First-principles data

Q: What does DFT (r2SCAN) give for MnPaSe3 in Cmcm?
A: The electron effective mass is 9.90 m0.

Task: estimate the r2SCAN+rVV10 result for C14H19IN2 in P-1.
Answer: electron effective mass 13.00 m0

Q: What does DFT (LDA) give for BeZnTe2 in Cm (remark: doubtful)?
A: The electron effective mass is 0.28 m0.

Q: What does r2SCAN+rVV10 give for RbPbRhCl6 in P312?
A: The electron effective mass is 4.50 m0.

Q: What does DFT (r2SCAN) give for Li7AmO6 in R3?
A: The electron effective mass is 2.40 m0.

Q: What does DFT (r2SCAN) give for Mg2Pb3S3Se2 in Imm2 (-1% biaxial strain in the (001) plane)?
A: The electron effective mass is 0.31 m0.

Q: What does DFT (r2SCAN) give for BaZnSi2N4 in I-4?
A: The electron effective mass is 0.32 m0.

Task: estimate the DFT (r2SCAN) result for ScSnF5 in C2/c.
Answer: electron effective mass 1.10 m0

Q: What does r2SCAN+rVV10 give for Na3Ca2TaSe6 in C2/m?
A: The electron effective mass is 1.00 m0.

Q: What does r2SCAN+U give for Ba3FeTa2O9 in C2/m?
A: The electron effective mass is 0.93 m0.

Task: estimate the r2SCAN+U result for CdMn2TiO6 in R3.
Answer: electron effective mass 3.30 m0

Q: What does DFT (r2SCAN) give for SrBiO3 in R3?
A: The electron effective mass is 3.70 m0.

Q: What does DFT (r2SCAN) give for MgGeSnS3 in P3m1?
A: The electron effective mass is 0.32 m0.

Task: estimate the rev-vdW-DF2 result for YIn2GaN4 in P3m1.
Answer: electron effective mass 0.11 m0

Task: estimate the SCAN+rVV10 result for Na2SnI4 in Cmmm.
Answer: electron effective mass 0.44 m0

Task: estimate the r2SCAN+rVV10 result for C12H8F2N2 in P21/c.
Answer: electron effective mass 6.90 m0

Task: estimate the DFT (PBEsol) result for ordered Rb0.4Na0.6Br in C2/m (-1% uniaxial deformation along [001]).
Answer: electron effective mass 0.34 m0

Q: What does r2SCAN+rVV10 give for (CS2)(S12) in R-3m?
A: The electron effective mass is 0.69 m0.

Task: estimate the DFT (PBEsol) result for Cs2PtF6 in P-3m1.
Answer: electron effective mass 3.36 m0

Task: estimate the hybrid DFT (HSE06) result for Al2Se3S2 in Cm (-2% uniaxial deformation along [010]).
Answer: electron effective mass 0.60 m0

Task: estimate the BEEF-vdW result for KAcSeTe in R3m.
Answer: electron effective mass 0.58 m0

Task: estimate the r2SCAN+rVV10 result for Cr2Ta2O11 in R-3m.
Answer: electron effective mass 1.50 m0

Q: What does r2SCAN+rVV10 give for Cs2Ag2PaTe4 in C2/m?
A: The electron effective mass is 5.50 m0.

Task: estimate the r2SCAN+rVV10 result for LaAuS2 in P21/m.
Answer: electron effective mass 0.48 m0

Q: What does DFT (LDA) give for Ca3Mg6SbP2As3 in P31m?
A: The electron effective mass is 0.35 m0.

Q: What does DFT (r2SCAN) give for K4Na2Pd(HIO6)2·8H2O in P-1?
A: The electron effective mass is 0.99 m0.

Q: What does DFT (r2SCAN) give for BaGaAsO in P63mc?
A: The electron effective mass is 0.12 m0.

Q: What does DFT (r2SCAN) give for Cs2HfF6 in P-3m1?
A: The electron effective mass is 0.94 m0.

Q: What does DFT (PBEsol) give for Cd2HfTiO6 in R3 (+3% uniaxial strain along [0001], other dimensions held)?
A: The electron effective mass is 0.66 m0.

Q: What does r2SCAN+rVV10 give for HgGaAlSe4 in I-4?
A: The electron effective mass is 0.17 m0.

Task: estimate the r2SCAN+rVV10 result for K3USb3Se8 in R-3m.
Answer: electron effective mass 1.60 m0

Task: estimate the r2SCAN+U+rVV10 result for MnGeCl4 in C2/m.
Answer: electron effective mass 0.75 m0